First-principles data

| Crystal | Space group | Functional | Hole mobility from full matrix elements [cm²/(V s)] |
|---|---|---|---|
| BeTe | F4̄3m | full matrix elements in PBEsol, on HSE06's bands | 780 |